Simulation summary

Crystal, Symmetry, Method, Remark, Result
Cd3 Cl4 S1, P3m1, r2SCAN+D4, -, net moment 0.00 μB/formula unit
Ga1 Te2 Zr6, P6̄2m, DFT-r2SCAN, -, total magnetic moment per formula unit 0.00 μB
LiCrO2, C2/m, LDA+U, -, net magnetic moment 0.00 μB/formula unit
Fe6 Ga1 Ni1 Rh4, P2/m, DFT-r2SCAN, -, net moment per formula unit 22.69 μB
B2 Cr1 Si1 W4, I4/mcm, DFT-r2SCAN, -, net magnetic moment per f.u. 0.00 μB
Zn3CoSe4, P-4m2, DFT-r2SCAN, -, magnetic moment 0.00 μB per formula unit
B20 CrGe, P2₁3, DFT (LDA), -, total magnetic moment 0.00 μB per formula unit
Au1 Ni1 S2, R3̄m, DFT-r2SCAN, -, total magnetic moment per formula unit 0.00 μB
B1 H1 Tc2, P3̄m1, DFT-r2SCAN, -, total spin moment 0.00 μB per formula unit
MgMn4O8, R-3m, WC, other calculations of this phase find no net moment, net moment 10.00 μB/formula unit
Ga1 Hg1 La1, P6̄m2, DFT-r2SCAN, -, total spin moment 0.00 μB/formula unit
C3 In2 N6, R3̄c, r2SCAN+rVV10, -, net magnetic moment 0.00 μB/formula unit
Mo1 O6 Ta1 V2, R3, DFT-PBEsol, other calculations of this phase find no net moment, magnetic moment per formula unit 3.08 μB
Ga1 Ta1 V1, Imma, DFT-r2SCAN, -, magnetic moment per formula unit 0.00 μB
KMoF4, P21/c, r2SCAN+U, the magnetic order is undecided, net magnetic moment per f.u. 0.00 μB
Fe3 Mn1 O16 P4, Pmn2₁, r2SCAN+U, -, total magnetic moment 1.00 μB per formula unit
Gd1 In3 Pd2, P6/mmm, DFT-HSE06, another spin order may be lower, magnetic moment per formula unit 7.20 μB
Mo1 O4 Sn1, I4₁md, TASK, not the ground state, total magnetic moment 2.00 μB per formula unit
Lu3HfN4, Pm-3m, DFT-PBEsol, -, net moment per formula unit 0.00 μB
Bi1 Gd1 O3, Cm, rMS-RPBEl, other calculations of this phase find no net moment, net magnetic moment 7.0 μB/formula unit
Cl6 Fe1 K2, I4/mmm, DFT-PBE, -, total magnetic moment 0.00 μB per formula unit
B2 O6 P1 Rb1, Pna2₁, DFT-r2SCAN, -, net magnetic moment per f.u. 0.00 μB
Ca1 Ga2 O4, Pna2₁, DFT-HSE06, -, net moment 0.00 μB/formula unit
Ti3 W13, Pm3̄m, DFT-r2SCAN, -, total magnetic moment 0.00 μB/formula unit
Ga3 Ni12 Si1, P4/mmm, DFT-r2SCAN, -, total magnetic moment 3.24 μB/formula unit
Co3 Fe3 Ni2, Pmmm, DFT-PBEsol, -, net magnetic moment 13.93 μB per formula unit
HfFe2Be3, P6/mmm, DFT-r2SCAN, -, total magnetic moment 0.00 μB per formula unit
Cu4 Ru1 Ti3, P4/mmm, AM05, -, magnetic moment 0.01 μB per formula unit
Ba2CoSbO6, R-3m, DFT-r2SCAN, -, magnetic moment 0.00 μB per formula unit
B2 Bi1 Zr2, P6̄m2, DFT-r2SCAN, -, total magnetic moment 0.00 μB per formula unit
Cs1 H4 In1 O4, C2, DFT-r2SCAN, -, magnetic moment 0.00 μB/formula unit
SrNiPbSn3, Cmcm, DFT-PBE, -, total spin moment 0.00 μB/formula unit